Calculated properties

compound  symmetry  system  theory  result  expt.
Ti₃Cu₄ intermetallic  I4/mmm  -  r2SCAN  elastic constant C11 197 GPa; elastic constant C12 136 GPa; elastic constant C13 113 GPa; elastic constant C33 227 GPa; elastic constant C44 85.0 GPa; elastic constant C66 125 GPa  -
nickel gallium phosphide (Ni₈GaP₂)  P1̄  -  r2SCAN  unscreened Drude plasma energy 3.29 eV; smallest principal value of unscreened ħω_p 2.69 eV; lowest plasmon frequency 19.87 eV; −ε_1/ε_2 at 633 nm 0.17; solar absorptance of an opaque sample 41 %; visible light transmittance of a 10 nm film 28 %  -
stannite CuZn₂InS₄  -  300 K  r2SCAN  3rd-order/2nd-order force ratio in percent for thermal displacements with classical statistics 21; four-phonon percentage of the total scattering rate of heat-carrying phonons 17; percentage contribution of tunneling to thermal conductivity 1  -
cotunnite (PbCl₂)  Pnma  -  HSE06  calculated band-gap energy 4.81 eV  band gap = 4.88 eV (orthorhombic, 298 K)
D1a MoNi₄  -  600 K  r2SCAN  median MFP of heat-carrying phonons 7.0 nm; median phonon group velocity (heat-carrying modes) 2.6 km s⁻¹; median lifetime of heat-carrying phonons 3.0 ps  -
C₁₀H₂₄CdCl₂N₄S₂  P1̄  -  r²SCAN+rVV10  electron effective mass for density of states calculations 5.0 m0; effective density of states in the conduction band at 300 K 2.8e+20 cm^-3; energy distance from the lowest conduction band to the next 0.64 eV; effective mass of holes 6.0 m0; hole density-of-states effective mass 7.3 m0; 300 K effective density of valence-band states N_V 5e+20 cm^-3  -
potassium gallium fluoride (K₂GaF₅)  P4/mmm  -  SG4  lowest optical phonon frequency at Γ (imaginary shown as negative) 54.57 1/cm; ε_∞ (isotropic average) 1.911; long-wavelength refractive index n_∞ averaged over polarisation directions 1.382; n_e − n_o 0.032  -
Mg₅Ge₂Bi₂  Cmce  -  r2SCAN  interband part of Im ε(ω) at a photon energy of 0.5 eV 29; interband part of Im ε(ω) at a photon energy of 0.75 eV 34; interband part of Im ε(ω) at a photon energy of 1 eV 22; interband part of Im ε(ω) at a photon energy of 1.25 eV 23; interband part of Im ε(ω) at a photon energy of 1.5 eV 25; interband part of Im ε(ω) at a photon energy of 2 eV 27  -
SrZnSnF6  P312  -  HSE06  electronic contribution to the dielectric constant 2.54; refractive index 1.59; refractive index anisotropy (Δn) 0.013; sub-gap reflectivity R 0.052; optical polarizability 11.8 Å³ per formula unit  -
interface between Ce (111) and TiB (210) (FeB structure)  -  -  r²SCAN+rVV10  W_sep 3.10 J m⁻²; work of adhesion (limited to the metal's work of cohesion) 2.87 J m⁻²; contact angle θ 0 degrees; vertical distance across the interface 2.23 Å  -
CuInSeS  I2₁2₁2₁  -  r2SCAN  F_vib(50 K) 29 meV per atom; F_vib(100 K) 24 meV per atom; F_vib(200 K) 2 meV per atom; F_vib(298 K) -31 meV per atom; F_vib(600 K) -174 meV per atom; F_vib(1000 K) -423 meV per atom  -
TaNb₂W₂Mo₄ intermetallic  C2/m  -  r2SCAN  bulk modulus B 252 GPa  -
manganese chromium tin oxide (MnCrSnO₆)  P4₂nm  600 K  r²SCAN+U  a-axis lattice thermal conductivity of a single 100 nm grain 5.8 W/m-K; phonon thermal conductivity in the b direction inside one 100 nm grain 5.8 W/m-K; intragrain lattice thermal conductivity along c for a grain size of 100 nm 6.1 W/m-K  -
scandium ruthenium antimonide (ScRu₂Sb)  Fm3̄m  -  r2SCAN  shear modulus 115 GPa; Young's modulus 289 GPa; ν 0.26; ρ_calc 9.59 g/cm³; bulk modulus B 198 GPa; A^U 0.01  -
BiScS3  R3c  -  r2SCAN  strongest infrared line wavenumber 167 1/cm; IR intensity of the most intense mode 1027 km/mol; sum of infrared (IR) band intensities 4856 km/mol; highest infrared-active longitudinal optical mode frequency 354 1/cm  -
TbSF  P4/nmm  600 K  r2SCAN  a-axis lattice thermal conductivity of a single 100 nm grain 2.3 W/m-K; phonon thermal conductivity in the b direction inside one 100 nm grain 2.3 W/m-K; intragrain lattice thermal conductivity along c for a grain size of 100 nm 1.8 W/m-K  -